Computed values

r2SCAN meta-GGA gives MgZr3N (C2/m) a DOS at EF of 0.57 per eV per atom.